First-principles data

According to DFT-r2SCAN, YFe4Al (space group F-43m) has a C11 of 118 GPa, a C12 of 62.7 GPa and a C44 of 61.7 GPa.